DFT results

N-type carriers in Zn4P6N12Te (No. 217) was studied in r²SCAN+SOC, where its S (900 K, doping 1e+18 cm⁻³) equals -729 μV K⁻¹, its S (900 K, doping 1e+19 cm⁻³) equals -531 μV K⁻¹, its S (900 K, doping 1e+20 cm⁻³) equals -335 μV K⁻¹ and its S (900 K, doping 1e+21 cm⁻³) equals -155 μV K⁻¹.
Within r²SCAN+rVV10, Cs2SnAs2 (No. 72) is found to have a computed band gap of 1.3 eV.
Within r2SCAN, Mg3Ag2Ga (No. 123) (remark: metallic, and in good metals electrons carry most of the heat) is found to have a B/G of 2.62, a longitudinal sound velocity of 4.23 km/s, a shear sound velocity of 2.13 km/s, an average sound speed v_avg of 2.39 km/s, a TD of 270 K and a κ_min of 0.68 W/m·K.
Within HSE06, a La monovacancy (V_La) in SrLaSbTe (No. 160) (remark: further charges may be stable) is found to have a (3+/2+) CTL above the VBM of 0.14 eV, a (3+/2+) CTL below the CBM of 0.77 eV, a (2+/1+) CTL above the VBM of 0.23 eV, a (2+/1+) CTL below the CBM of 0.68 eV, a (1+/3−) CTL above the VBM of 0.68 eV and a (1+/3−) CTL below the CBM of 0.23 eV.
Within r2SCAN, Nb2NiRh (No. 123) is found to have a formation energy from the elements of -0.3 eV per atom.
AgCuI2 (No. 31) was studied in r²SCAN+rVV10, where its average QTAIM atomic volume of Ag equals 24.9 Å^3, its average QTAIM atomic volume of Cu equals 16.7 Å^3 and its average QTAIM atomic volume of I equals 39.8 Å^3.
TiWMoMn (No. 216) was studied in r2SCAN, where its average QTAIM atomic volume of Ti equals 9.6 Å^3, its average QTAIM atomic volume of W equals 18.1 Å^3, its average QTAIM atomic volume of Mo equals 16.9 Å^3 and its average QTAIM atomic volume of Mn equals 13.5 Å^3.
Within r2SCAN, LiSrP (No. 187) is found to have a me* of 0.94 mₑ.
CoPd3Ni4 (No. 139) was studied in HSE06, where its formation energy from the elements equals -0.2 eV per atom.
Within r2SCAN, the Tb4RuTe(100) surface (No. 62) is found to have a surface energy per unit area of 0.9 J/m2.
Within r2SCAN, PbHfSiO5 (No. 15) (+1.5% biaxial strain in (100), no Poisson relaxation) is found to have a hole effective mass (harmonic mean over directions) of 1.439 mₑ, an energy difference ΔE with respect to the unstrained lattice of 5.911 meV atom⁻¹ and a mean biaxial stress (tension positive) of 4.889 GPa.
Within r2SCAN, NiPt3Ag2 (No. 164) is found to have an average QTAIM atomic volume of Ni of 10.4 Å^3, an average QTAIM atomic volume of Pt of 17.1 Å^3 and an average QTAIM atomic volume of Ag of 14.8 Å^3.
Within SevenNet-l3i5 (machine-learned potential), rubidium dibromoiodate (RbIBr2) (No. 166) is found to have a min. optical phonon freq. at Γ (imag. as negative) of 42.84 cm^-1.
La2Ni4SnSb3 (P-4m2) was studied in r2SCAN, where its D_calc equals 8.22 g/cm³.
Within r2SCAN, dicalcium ruthenate (Ca2RuO4) (No. 61) is found to have a per-atom electron population of the occupied Ru(4d) states of 5.9, a barycentre of the filled part of the Ru 4d band referenced to the valence band edge Ev of -3.85 eV, a per-atom electron population of the occupied O(2p) states of 5.1 and a barycentre of the filled part of the O 2p band referenced to the valence band edge Ev of -3.86 eV.
Within r2SCAN, TaMn (R-3m) is found to have a shear modulus of 99 GPa and an E-modulus of 245 GPa.
Within r2SCAN, the 119Sn Mössbauer spectrum of Co2RhSn3 (Cmmm) is found to have an average isomer shift relative to CaSnO3 or SnO2 of 1.77 mm/s.
P-4m2 AlInP2(100) [zincblende (110)] grown on Pn-3m SiC2N4(110) was studied in r²SCAN+rVV10 with HSE06 band edges, where its VBO (AlInP2 relative to SiC2N4) equals 2.08 eV and its CBO (AlInP2 relative to SiC2N4) equals -1.29 eV.
Within r2SCAN, VPd2 (No. 71) is found to have a square root of the per-axis mean-square displacement (MSD) of V at 0 K of 0.043 Å and a square root of the per-axis mean-square displacement (MSD) of Pd at 0 K of 0.034 Å.
TlHP2O7 (No. 14) was studied in r2SCAN, where its square root of the per-axis mean-square displacement (MSD) of Tl at 0 K equals 0.033 Å, its square root of the per-axis mean-square displacement (MSD) of H at 0 K equals 0.145 Å, its square root of the per-axis mean-square displacement (MSD) of P at 0 K equals 0.045 Å and its square root of the per-axis mean-square displacement (MSD) of O at 0 K equals 0.067 Å.
A neutral Rh-on-Mg antisite (Rh_Mg) in ordered Mg0.5Zn0.5Rh (No. 123) (simulation box of 32 atoms) was studied in PBEsol, where its DOS within ~0.4 eV of EF equals 0.829 states/eV per atom.
Ag8Sb5As3S16 (No. 1) was studied in r2SCAN, where its C44 equals 20.8 GPa, its C55 equals 18.8 GPa, its C66 equals 16.5 GPa, its C14 equals -2.3 GPa, its C15 equals 0.7 GPa and its C16 equals 0.1 GPa.
Within r2SCAN, Na2PbZnF8 (No. 65) is found to have a me* of 1.10 mₑ.
Within strained cells' stresses (r²SCAN+rVV10), Mg2HgCdSe4 (I-42m) is found to have a longitudinal elastic modulus (AMSET input) of 73 GPa.
Within r2SCAN, La2RhPd3Ga4 (P-4m2) is found to have a volume of 19 Å³ per atom.
Within r²SCAN+rVV10, PN4H8I (No. 125) is found to have a NN N–H separation of 1.01 Å, a NN P–N separation of 1.62 Å and a NN H–I separation of 2.73 Å.
HfNi9Si2 (P4/mmm) was studied in r2SCAN (remark: metallic, and in good metals electrons carry most of the heat), where its B/G equals 2.20, its longitudinal sound velocity equals 6.15 km/s, its shear sound velocity equals 3.27 km/s, its average sound speed v_avg equals 3.65 km/s, its TD equals 487 K and its κ_min equals 1.4 W/m·K.
CoGaV3Se8 (No. 160) was studied in r2SCAN, where its net magnetization equals 0.0 μB/atom.
Within BLYP, PtPdSi2 (No. 26) is found to have a DOS within ~0.4 eV of EF of 0.258 states/eV per atom.
V2RuPt8 (No. 12) was studied in r2SCAN, where its Bader partial charge averaged over V sites equals 1.37 e, its Bader partial charge averaged over Ru sites equals 0.50 e and its Bader partial charge averaged over Pt sites equals -0.41 e.
LiMo3O8 (No. 12) was studied in HSE06, where its computed band gap equals 2.3 eV.
InGa3Al4Sb8 (R3m) was studied in r2SCAN, where its hole effective mass (harmonic mean over directions) equals 0.179 mₑ.